compound, symmetry, system, functional, remark, result
CaSiTeO6, "P312, No. 149", -, r2SCAN meta-GGA, -, √⟨u_c²⟩ of Ca at 298 K 0.071 Å; √⟨u_⊥c²⟩ of Ca at 298 K 0.083 Å; √⟨u_c²⟩ of Si at 298 K 0.073 Å; √⟨u_⊥c²⟩ of Si at 298 K 0.057 Å; √⟨u_c²⟩ of Te at 298 K 0.066 Å; √⟨u_⊥c²⟩ of Te at 298 K 0.050 Å
Sr2Al2O5, "Ima2, No. 46", Al_{i} defect, r2SCAN with HSE06 band edges, further charges may be stable, "zero-phonon line energy E_ZPL for capture of a hole by the defect with charge +1 3.52 eV; relaxation energy E_rel (hole capture, initial charge +1) 2.27 eV; average phonon energy ⟨ħω⟩ for hole trapping at a defect of charge +1 48 meV; lower-bound estimate of the Huang–Rhys parameter S for hole trapping in charge state +1 47.0; classical barrier for nonradiative hole capture in charge state +1 0.17 eV; peak photon energy emitted if hole capture by the +1 charge state is radiative 1.25 eV"
SnPb2Si5, "Cm, No. 8", -, MACE-MPA-0 (machine-learned potential), -, cell volume per atom 26.6 A^3/atom
BiTaSe4, I41/a, -, DFT (PBEsol), -, harmonic average of the effective mass of holes over crystal directions 0.455 m₀
Sc3PtGa5, "P-62m, No. 189", -, r2SCAN meta-GGA, -, cell volume per atom 17.4 A^3/atom
Fr3PaSe4, "Cmmm, No. 65", -, r2SCAN+rVV10, -, E above hull 0.0 meV per atom; volumetric mass density 6.24 g/cm³; E_form (SOC) -1.489 eV/atom
Sc2O2BrCl, "Pmm2, No. 25", -, r2SCAN+rVV10, -, in-plane conduction-band effective mass 1.2 m₀; density-of-states mass of conduction electrons 3.8 m₀; effective DOS N_c (T = 300 K) 1.8e+20 cm⁻³; gap to the next-higher conduction band 0.15 eV; valence-band hole effective mass 1.7 m₀; hole effective mass parallel to the layers 1.1 m₀
I4/mmm La2O2Te(103) on Fm-3m NaBr(110), -, -, r2SCAN+rVV10 with HSE06 band edges, -, valence band offset E_v(La2O2Te) − E_v(NaBr) 2.97 eV; conduction band offset E_c(La2O2Te) − E_c(NaBr) 0.250 eV
Sr2Ni5Ga4, "Fmmm, No. 69", -, r2SCAN meta-GGA, -, "optical dielectric constant (real part, 633 nm) -6.4; ε″(633 nm) 12"
Zr6CI12, "R-3, No. 148", -, r2SCAN meta-GGA, -, maximum directional lattice thermal conductivity at 300 K from the Boltzmann transport equation with r2SCAN 0.55 W/(m·K)
ScPS, "P4/nmm, No. 129", -, r2SCAN meta-GGA, -, volumetric mass density 3.59 g/cm³
BiRhTe, "Pmn21, No. 31", -, r2SCAN meta-GGA, -, ⟨V_Bader⟩(Bi) 26.3 Å^3; ⟨V_Bader⟩(Rh) 19.3 Å^3; ⟨V_Bader⟩(Te) 28.0 Å^3
CaZnIn3, "I4mm, No. 107", -, r2SCAN meta-GGA, -, magnitude of the Zn quadrupole coupling constant 6.89 MHz; highest-frequency Zn NQR line 2.07 MHz
Sr2SbSnAs, P-1, "neutral Sr-on-Sb antisite, 30-atom cell", HSE06 hybrid DFT, -, calculated maximum bandgap in the neighbourhood of the Fermi energy 0.508 eV; calculated electronic gap between occupied and empty levels 0.000 eV
amorphous SiO2/largely crystalline HfO2 with an oxide layer of 75% Eu and 25% Pr, -, -, r2SCAN meta-GGA, a learned potential made the glass, threshold-voltage change (ΔV_TH) -0.383 V; thickness increment Δt 2.726 Å; formation energy E_f per cation (crystalline oxide reference) -0.246 eV
W3Te2Se4, "P-6m2, No. 187", "V_{Se} defect, on the 2g position, fractional coordinates 0, 0, 0.25", r2SCAN+rVV10 with HSE06 band edges, further charges may be stable, emission linewidth at 300 K for hole capture by the -1 charge state 0.18 eV
Rb2U3TcO12, R-3m, -, r2SCAN meta-GGA, -, ⟨V_Bader⟩(Rb) 31.8 Å^3; ⟨V_Bader⟩(U) 14.3 Å^3; ⟨V_Bader⟩(Tc) 10.4 Å^3; ⟨V_Bader⟩(O) 16.7 Å^3
ilmenite-type ZnGeO3, -, "Er_{Zn} defect, in the growth environment that most promotes this defect", r2SCAN with HSE06 band edges, -, formation energy at the VBM for charge state +1 -2.17 eV; formation energy at the VBM for charge state 0 2.23 eV
monoclinic HfO2, P21/c, Si on Hf's site next to Ti on Hf's site, r2SCAN meta-GGA, some electrons of Si_Hf–Ti_Hf(-3) may be the host's own; Si_Hf–Ti_Hf(-4) may not be converged, transition level ε(3−/4−) measured from the VBM 4.83 eV
RbSb2(PO4)(SO4)2, P-1, -, r2SCAN meta-GGA, -, stiffness matrix element C44 17.3 GPa; stiffness matrix element C55 18.1 GPa; stiffness matrix element C66 16.1 GPa; stiffness matrix element C14 2.3 GPa; stiffness matrix element C15 -0.5 GPa; stiffness matrix element C16 0.3 GPa
La2Zn2O5, "Pnma, No. 62", "Al_{Zn} defect, under growth conditions most conducive to the defect, on the 4a site at (0, 0, 0)", r2SCAN with HSE06 band edges, further charges may be stable, formation energy at the VBM for charge state +1 -1.55 eV; formation energy at the VBM for charge state -1 4.36 eV
AgAu5Sb6, "C2/m, No. 12", -, r2SCAN meta-GGA, -, σ_abs/V for a small spherical nanoparticle in water at λ = 400–700 nm 9.0 μm²/μm³; σ_abs/V for a small spherical nanoparticle in water at λ = 700–1350 nm 1.8 μm²/μm³
CuGaAlO4, "P4122, No. 91", -, r2SCAN meta-GGA, -, average on-site force constant of Cu 214 N/m; average on-site force constant of Ga 330 N/m; average on-site force constant of Al 311 N/m; average on-site force constant of O 251 N/m
C30H32N6NiO4P2S4, "P-1, No. 2", -, r2SCAN+rVV10, -, stiffness matrix element C45 0.4 GPa; stiffness matrix element C46 0.6 GPa; stiffness matrix element C56 0.3 GPa